* Sr2Pt4Ge3Si in P-4m2: r2SCAN zz component of the Sr electric-field-gradient tensor in its principal axis system 0.77 ×10²¹ V/m², electric field gradient asymmetry η at the strontium nucleus 0.56, magnitude of e²qQ/h at the Sr site 5.69 MHz, maximum strontium nuclear quadrupole resonance (NQR) frequency 0.925 MHz, zz component of the Si electric-field-gradient tensor in its principal axis system -2.80 ×10²¹ V/m², electric field gradient asymmetry η at the silicon nucleus 0.00
* LiTl2LaCl6 in P21/c: r²SCAN+rVV10 zz component of the Li electric-field-gradient tensor in its principal axis system -0.012 ×10²¹ V/m², electric field gradient asymmetry η at the lithium nucleus 0.34, magnitude of e²qQ/h at the Li site 0.011 MHz, maximum lithium nuclear quadrupole resonance (NQR) frequency 0.006 MHz, zz component of the Tl electric-field-gradient tensor in its principal axis system -3.69 ×10²¹ V/m², electric field gradient asymmetry η at the thallium nucleus 0.53
* SrAg2Al2 in I4/mmm: r2SCAN zz component of the Sr electric-field-gradient tensor in its principal axis system 2.41 ×10²¹ V/m², electric field gradient asymmetry η at the strontium nucleus 0.00, magnitude of e²qQ/h at the Sr site 17.8 MHz, maximum strontium nuclear quadrupole resonance (NQR) frequency 2.96 MHz, zz component of the Al electric-field-gradient tensor in its principal axis system -0.78 ×10²¹ V/m², electric field gradient asymmetry η at the aluminum nucleus 0.00
* V3MnFe2 in P4/mmm: r2SCAN zz component of the Fe electric-field-gradient tensor in its principal axis system -0.04 ×10²¹ V/m², electric field gradient asymmetry η at the iron nucleus 0.00
* CsCN5 in P21/c: r2SCAN zz component of the Cs electric-field-gradient tensor in its principal axis system -3.69 ×10²¹ V/m², electric field gradient asymmetry η at the cesium nucleus 0.95, magnitude of e²qQ/h at the Cs site 0.306 MHz, maximum cesium nuclear quadrupole resonance (NQR) frequency 0.059 MHz, zz component of the C electric-field-gradient tensor in its principal axis system 0.63 ×10²¹ V/m², electric field gradient asymmetry η at the carbon nucleus 1
* Y4SiSbTe2 in P2/m: r²SCAN+rVV10 zz component of the Si electric-field-gradient tensor in its principal axis system 0.33 ×10²¹ V/m², electric field gradient asymmetry η at the silicon nucleus 0.39, zz component of the Sb electric-field-gradient tensor in its principal axis system 1.39 ×10²¹ V/m², electric field gradient asymmetry η at the antimony nucleus 0.14, magnitude of e²qQ/h at the Sb site 18.2 MHz, maximum antimony nuclear quadrupole resonance (NQR) frequency 5.45 MHz
* Mg2AgAuGa in P21/m: r2SCAN zz component of the Ag electric-field-gradient tensor in its principal axis system 7.16 ×10²¹ V/m², electric field gradient asymmetry η at the silver nucleus 0.36, zz component of the Ga electric-field-gradient tensor in its principal axis system 5.98 ×10²¹ V/m², electric field gradient asymmetry η at the gallium nucleus 0.25, magnitude of e²qQ/h at the Ga site 24.7 MHz, maximum gallium nuclear quadrupole resonance (NQR) frequency 12.5 MHz
* YNi3Ga2 in P6/mmm: r2SCAN zz component of the Ga electric-field-gradient tensor in its principal axis system -8.29 ×10²¹ V/m², electric field gradient asymmetry η at the gallium nucleus 0.00, magnitude of e²qQ/h at the Ga site 34.3 MHz, maximum gallium nuclear quadrupole resonance (NQR) frequency 17.1 MHz
* La4PtPTe2 in P2/m: r²SCAN+rVV10 zz component of the P electric-field-gradient tensor in its principal axis system 1.02 ×10²¹ V/m², electric field gradient asymmetry η at the phosphorus nucleus 0.27
* Ca2IrIn3 in P63/mmc: r2SCAN zz component of the Ca electric-field-gradient tensor in its principal axis system 1.81 ×10²¹ V/m², electric field gradient asymmetry η at the calcium nucleus 0.00, magnitude of e²qQ/h at the Ca site 1.78 MHz, maximum calcium nuclear quadrupole resonance (NQR) frequency 0.382 MHz, zz component of the In electric-field-gradient tensor in its principal axis system -14.7 ×10²¹ V/m², electric field gradient asymmetry η at the indium nucleus 0.20
* LiTl2RhCl6 in P-3m1: r²SCAN+rVV10 zz component of the Li electric-field-gradient tensor in its principal axis system 0.043 ×10²¹ V/m², electric field gradient asymmetry η at the lithium nucleus 0.00, magnitude of e²qQ/h at the Li site 0.042 MHz, maximum lithium nuclear quadrupole resonance (NQR) frequency 0.021 MHz, zz component of the Tl electric-field-gradient tensor in its principal axis system 3.39 ×10²¹ V/m², electric field gradient asymmetry η at the thallium nucleus 0.00
* TlMnTeO6 in P312: r2SCAN zz component of the Te electric-field-gradient tensor in its principal axis system 4.29 ×10²¹ V/m², electric field gradient asymmetry η at the tellurium nucleus 0.01, zz component of the O electric-field-gradient tensor in its principal axis system -10.1 ×10²¹ V/m², electric field gradient asymmetry η at the oxygen nucleus 0.67, magnitude of e²qQ/h at the O site 6.28 MHz, maximum oxygen nuclear quadrupole resonance (NQR) frequency 1.75 MHz
* Pd5Pt6Ga in Immm: r2SCAN zz component of the Ga electric-field-gradient tensor in its principal axis system -0.65 ×10²¹ V/m², electric field gradient asymmetry η at the gallium nucleus 0.80, magnitude of e²qQ/h at the Ga site 2.70 MHz, maximum gallium nuclear quadrupole resonance (NQR) frequency 1.48 MHz
* Ni7GaAs2Te2 in I4/mmm: r2SCAN zz component of the Ga electric-field-gradient tensor in its principal axis system -0.91 ×10²¹ V/m², electric field gradient asymmetry η at the gallium nucleus 0.00, magnitude of e²qQ/h at the Ga site 3.75 MHz, maximum gallium nuclear quadrupole resonance (NQR) frequency 1.88 MHz, zz component of the As electric-field-gradient tensor in its principal axis system -6.17 ×10²¹ V/m², electric field gradient asymmetry η at the arsenic nucleus 0.00
* LaRh3Si7 in R-3c: r2SCAN zz component of the La electric-field-gradient tensor in its principal axis system 7.20 ×10²¹ V/m², electric field gradient asymmetry η at the lanthanum nucleus 0.00, magnitude of e²qQ/h at the La site 35.8 MHz, maximum lanthanum nuclear quadrupole resonance (NQR) frequency 7.68 MHz, zz component of the Rh electric-field-gradient tensor in its principal axis system -7.08 ×10²¹ V/m², electric field gradient asymmetry η at the rhodium nucleus 0.54
* SrAg2Zn in Pnma: r2SCAN zz component of the Sr electric-field-gradient tensor in its principal axis system 3.80 ×10²¹ V/m², electric field gradient asymmetry η at the strontium nucleus 0.79, magnitude of e²qQ/h at the Sr site 28.0 MHz, maximum strontium nuclear quadrupole resonance (NQR) frequency 4.43 MHz, zz component of the Ag electric-field-gradient tensor in its principal axis system -7.36 ×10²¹ V/m², electric field gradient asymmetry η at the silver nucleus 0.97
* Zr3AuN in Cmcm: r2SCAN zz component of the N electric-field-gradient tensor in its principal axis system 0.39 ×10²¹ V/m², electric field gradient asymmetry η at the nitrogen nucleus 0.89, magnitude of e²qQ/h at the N site 0.194 MHz, maximum nitrogen nuclear quadrupole resonance (NQR) frequency 0.189 MHz
* AgPuBr4 in C2/m: r²SCAN+rVV10 zz component of the Ag electric-field-gradient tensor in its principal axis system 4.36 ×10²¹ V/m², electric field gradient asymmetry η at the silver nucleus 0.44
* Sr2PuCl8 in C2/m: r²SCAN+U zz component of the Sr electric-field-gradient tensor in its principal axis system -3.01 ×10²¹ V/m², electric field gradient asymmetry η at the strontium nucleus 0.99, magnitude of e²qQ/h at the Sr site 22.2 MHz, maximum strontium nuclear quadrupole resonance (NQR) frequency 3.38 MHz
* Ca2Y2Rh3 in R-3m: r2SCAN zz component of the Ca electric-field-gradient tensor in its principal axis system -1.52 ×10²¹ V/m², electric field gradient asymmetry η at the calcium nucleus 0.00, magnitude of e²qQ/h at the Ca site 1.50 MHz, maximum calcium nuclear quadrupole resonance (NQR) frequency 0.322 MHz, zz component of the Y electric-field-gradient tensor in its principal axis system 4.26 ×10²¹ V/m², electric field gradient asymmetry η at the yttrium nucleus 0.00
* SrTi4O8 in C2/m: r²SCAN+U zz component of the Sr electric-field-gradient tensor in its principal axis system -10.4 ×10²¹ V/m², electric field gradient asymmetry η at the strontium nucleus 0.27, magnitude of e²qQ/h at the Sr site 76.5 MHz, maximum strontium nuclear quadrupole resonance (NQR) frequency 12.7 MHz
* CdIn2Br4 in Pbam: r²SCAN+rVV10 zz component of the Cd electric-field-gradient tensor in its principal axis system -2.67 ×10²¹ V/m², electric field gradient asymmetry η at the cadmium nucleus 0.93, zz component of the In electric-field-gradient tensor in its principal axis system 1.79 ×10²¹ V/m², electric field gradient asymmetry η at the indium nucleus 0.34, magnitude of e²qQ/h at the In site 33.3 MHz, maximum indium nuclear quadrupole resonance (NQR) frequency 5.50 MHz
* AlNSBr3 in P21/c: r²SCAN+rVV10 zz component of the Al electric-field-gradient tensor in its principal axis system 1.53 ×10²¹ V/m², electric field gradient asymmetry η at the aluminum nucleus 0.72, magnitude of e²qQ/h at the Al site 5.41 MHz, maximum aluminum nuclear quadrupole resonance (NQR) frequency 1.50 MHz, zz component of the N electric-field-gradient tensor in its principal axis system 5.41 ×10²¹ V/m², electric field gradient asymmetry η at the nitrogen nucleus 0.14
* La2Al3Si in Pmm2: r2SCAN zz component of the Si electric-field-gradient tensor in its principal axis system -1.10 ×10²¹ V/m², electric field gradient asymmetry η at the silicon nucleus 0.72
* Y3Ag3SnSe8 in R-3m: r²SCAN+rVV10 zz component of the Ag electric-field-gradient tensor in its principal axis system 0.96 ×10²¹ V/m², electric field gradient asymmetry η at the silver nucleus 0.67, zz component of the Y electric-field-gradient tensor in its principal axis system 2.66 ×10²¹ V/m², electric field gradient asymmetry η at the yttrium nucleus 0.46, zz component of the Sn electric-field-gradient tensor in its principal axis system -2.67 ×10²¹ V/m², electric field gradient asymmetry η at the tin nucleus 0.00
* Y8SbTe4Se3 in R-3m: r²SCAN+rVV10 zz component of the Sb electric-field-gradient tensor in its principal axis system -0.60 ×10²¹ V/m², electric field gradient asymmetry η at the antimony nucleus 0.00, magnitude of e²qQ/h at the Sb site 7.84 MHz, maximum antimony nuclear quadrupole resonance (NQR) frequency 2.35 MHz, zz component of the Se electric-field-gradient tensor in its principal axis system 1.24 ×10²¹ V/m², electric field gradient asymmetry η at the selenium nucleus 0.60
* Ag5BiTe6 in C2/m: r²SCAN+rVV10 zz component of the Bi electric-field-gradient tensor in its principal axis system 3.42 ×10²¹ V/m², electric field gradient asymmetry η at the bismuth nucleus 1, magnitude of e²qQ/h at the Bi site 34.9 MHz, maximum bismuth nuclear quadrupole resonance (NQR) frequency 5.31 MHz
* Ag3MnCl2F6 in C2/m: r²SCAN+U zz component of the Mn electric-field-gradient tensor in its principal axis system -1.81 ×10²¹ V/m², electric field gradient asymmetry η at the manganese nucleus 0.43, magnitude of e²qQ/h at the Mn site 14.4 MHz, maximum manganese nuclear quadrupole resonance (NQR) frequency 4.19 MHz, zz component of the Cl electric-field-gradient tensor in its principal axis system 14.3 ×10²¹ V/m², electric field gradient asymmetry η at the chlorine nucleus 0.33
* TlAlGeO4 in P31c: r2SCAN zz component of the Tl electric-field-gradient tensor in its principal axis system -3.53 ×10²¹ V/m², electric field gradient asymmetry η at the thallium nucleus 0.00, zz component of the Al electric-field-gradient tensor in its principal axis system 0.43 ×10²¹ V/m², electric field gradient asymmetry η at the aluminum nucleus 0.00, magnitude of e²qQ/h at the Al site 1.51 MHz, maximum aluminum nuclear quadrupole resonance (NQR) frequency 0.452 MHz
* Mg3Bi in Pm-3m: r2SCAN zz component of the Mg electric-field-gradient tensor in its principal axis system -0.67 ×10²¹ V/m², electric field gradient asymmetry η at the magnesium nucleus 0.00, magnitude of e²qQ/h at the Mg site 3.22 MHz, maximum magnesium nuclear quadrupole resonance (NQR) frequency 0.966 MHz, zz component of the Bi electric-field-gradient tensor in its principal axis system 0.00 ×10²¹ V/m²
* Sr2CaMg3 in P4/mmm: r2SCAN zz component of the Sr electric-field-gradient tensor in its principal axis system -0.88 ×10²¹ V/m², electric field gradient asymmetry η at the strontium nucleus 0.00, magnitude of e²qQ/h at the Sr site 6.45 MHz, maximum strontium nuclear quadrupole resonance (NQR) frequency 1.08 MHz, zz component of the Ca electric-field-gradient tensor in its principal axis system 0.63 ×10²¹ V/m², electric field gradient asymmetry η at the calcium nucleus 0.00
* Rb4Ag2BiAs in Amm2: r²SCAN+rVV10 zz component of the Ag electric-field-gradient tensor in its principal axis system -20.2 ×10²¹ V/m², electric field gradient asymmetry η at the silver nucleus 0.09, zz component of the Bi electric-field-gradient tensor in its principal axis system -23.5 ×10²¹ V/m², electric field gradient asymmetry η at the bismuth nucleus 0.57, magnitude of e²qQ/h at the Bi site 240 MHz, maximum bismuth nuclear quadrupole resonance (NQR) frequency 38.9 MHz